Mg6RhPt5 (Cmmm)
functional: GGA-PBEsol
unit-cell volume (24 atoms): 364.5 Å³

tetragonal BCaRu2Si2 (P4/mmm, #123)
functional: DFT-LDA
cell volume V (6 atoms): 86.42 Å³
volume per atom: 14.40 Å³

orthorhombic BNi3Y (Imma, #74)
functional: r2SCAN meta-GGA
unit-cell volume: 269.6 Å³
number of atoms in the cell: 20

NaHf2Ta2Al13Si (P4/nmm)
functional: GGA-PBEsol
unit cell volume: 634.6 Å³
number of formula units Z: 2